strontium hafnate (P4mm, tetragonal) was studied in r2SCAN, where its G equals 96.0 GPa, its Young's modulus equals 242 GPa, its Poisson's ratio σ equals 0.26, its D_calc equals 7.47 g/cm³, its inverse volume compressibility equals 168 GPa and its A^U equals 0.35. As measured, SrHfO3 (orthorhombic perovskite, Pnma) has a shear modulus of 87.9 GPa (ceramic, 298 K, 91% dense, ultrasonic pulse-echo). As measured, SrHfO3 (perovskite) has a density of 7.74 g/cm³ (from unit-cell volume). As measured, SrHfO3 (perovskite, Pnma) has a Young's modulus of 220 GPa (polycrystal, 91% dense).
Within r2SCAN, Y₆SbAs₂P₃ (C2/m, monoclinic) is found to have a G of 55.9 GPa, a Young's modulus of 137 GPa, a Poisson's ratio σ of 0.22, a D_calc of 5.05 g/cm³, an inverse volume compressibility of 81.6 GPa and an A^U of 0.47.
Ni3Si (Pm-3m) was studied in r2SCAN, where its G equals 117 GPa, its Young's modulus equals 303 GPa, its Poisson's ratio σ equals 0.29, its D_calc equals 8.15 g/cm³, its inverse volume compressibility equals 241 GPa and its A^U equals 0.48. When it is measured, the Young's modulus is 139.3 GPa and the density is 7.9 g/cm³ (cubic).
NaSrSb (P-62m, hexagonal) was studied in r2SCAN+rVV10, where its G equals 24.7 GPa, its Young's modulus equals 59.2 GPa, its Poisson's ratio σ equals 0.20, its D_calc equals 4.09 g/cm³, its inverse volume compressibility equals 32.4 GPa and its A^U equals 0.09.
NbFe₄Ga (F-43m, cubic) was studied in r2SCAN, where its G equals 87.2 GPa, its Young's modulus equals 221 GPa, its Poisson's ratio σ equals 0.27, its D_calc equals 8.17 g/cm³, its inverse volume compressibility equals 159 GPa and its A^U equals 0.23.
Within r2SCAN+U, MnCr₂SnO₆ (R3, rhombohedral) is found to have a G of 92.8 GPa, a Young's modulus of 241 GPa, a Poisson's ratio σ of 0.30, a D_calc of 5.78 g/cm³, an inverse volume compressibility of 195 GPa and an A^U of 0.08.
HfRhGa (P-62m, hexagonal) was studied in r2SCAN, where its G equals 46.1 GPa, its Young's modulus equals 126 GPa, its Poisson's ratio σ equals 0.37, its D_calc equals 11.8 g/cm³, its inverse volume compressibility equals 150 GPa and its A^U equals 4.6.
Y₄AsPS₂ (P2/m, monoclinic) was studied in r2SCAN, where its G equals 60.3 GPa, its Young's modulus equals 148 GPa, its Poisson's ratio σ equals 0.23, its D_calc equals 4.85 g/cm³, its inverse volume compressibility equals 90.1 GPa and its A^U equals 0.64.
Within r2SCAN, Ti₃NiIr₂Al₃ (P-62m, hexagonal) is found to have a G of 94.9 GPa, a Young's modulus of 243 GPa, a Poisson's ratio σ of 0.28, a D_calc of 8.38 g/cm³, an inverse volume compressibility of 184 GPa and an A^U of 0.08.
Within r2SCAN, LiEu₃O₄ (Pnma, orthorhombic) is found to have a G of 57.1 GPa, a Young's modulus of 144 GPa, a Poisson's ratio σ of 0.26, a D_calc of 7.69 g/cm³, an inverse volume compressibility of 99.0 GPa and an A^U of 0.08. Measurements on LiEu3O4 (Pnma) find a density of 7.51 g/cm³ (single crystal, X-ray density).
Within r2SCAN, Sr₃Zn₂Al₇ (R-3m, rhombohedral) is found to have a G of 44.7 GPa, a Young's modulus of 107 GPa, a Poisson's ratio σ of 0.20, a D_calc of 3.76 g/cm³, an inverse volume compressibility of 58.4 GPa and an A^U of 0.08.
Within r2SCAN, manganese orthosilicate (Fddd, orthorhombic) is found to have a G of 54 GPa and a Young's modulus of 142 GPa. In the lab, Mn2SiO4 (olivine, Pnma) shows a shear modulus of 54 GPa (single crystal, 298 K, isotropic average).
Within r2SCAN, Sr₅Y₂Pd₁₇ (Cmm2, orthorhombic) is found to have a G of 34 GPa and a Young's modulus of 92 GPa.
Y₂GaGe₆ (C2/m, monoclinic) (no spin) was studied in r2SCAN, where its G equals 33.1 GPa and its Young's modulus equals 87.2 GPa.
Within r2SCAN, KNaAl2O(AsO4)2 (Pnma) is found to have a G of 42.3 GPa, a Young's modulus of 106 GPa, a Poisson's ratio σ of 0.25, a D_calc of 3.53 g/cm³, an inverse volume compressibility of 64.7 GPa and an A^U of 0.94.
Ca3Tl5 (Cmcm) was studied in r2SCAN, where its G equals 13.5 GPa, its Young's modulus equals 36.0 GPa, its Poisson's ratio σ equals 0.34, its D_calc equals 8.30 g/cm³, its inverse volume compressibility equals 36.5 GPa and its A^U equals 0.93.
Y₂Cu₂O₅ (Pna2₁, orthorhombic) was studied in r2SCAN+U, where its G equals 54 GPa and its Young's modulus equals 143 GPa.
Within r2SCAN+U, ferroelectric lithium tantalate is found to have a G of 92.8 GPa and a Young's modulus of 226 GPa. In experiments on LiTaO3 (R3c), the shear modulus is 92.02 GPa (trigonal, 298 K, Hill average of measured adiabatic single-crystal elastic constants) and the Young's modulus is 200 GPa (approximate value).
Within r2SCAN, KBa₂ReN₄ (P2₁, monoclinic) is found to have a G of 18.2 GPa, a Young's modulus of 49.0 GPa, a Poisson's ratio σ of 0.34, a D_calc of 5.78 g/cm³, an inverse volume compressibility of 49.7 GPa and an A^U of 2.1.
CaYAg4 (Cmmm) was studied in r2SCAN, where its G equals 26.3 GPa, its Young's modulus equals 69.9 GPa, its Poisson's ratio σ equals 0.33, its D_calc equals 7.24 g/cm³, its inverse volume compressibility equals 68.0 GPa and its A^U equals 1.0.
B20 FeGe (P213) was studied in r2SCAN, where its G equals 66 GPa and its Young's modulus equals 164 GPa.
Th₃Si₂S (Immm, orthorhombic) was studied in r2SCAN, where its G equals 51 GPa and its Young's modulus equals 131 GPa.
Y₂NiIrAl (Imm2, orthorhombic) was studied in r2SCAN, where its G equals 39.4 GPa, its Young's modulus equals 106 GPa, its Poisson's ratio σ equals 0.34, its D_calc equals 7.78 g/cm³, its inverse volume compressibility equals 112 GPa and its A^U equals 0.72.
Au4In3Sn2Sb (P3m1) was studied in r2SCAN+rVV10, where its G equals 15 GPa and its Young's modulus equals 41 GPa.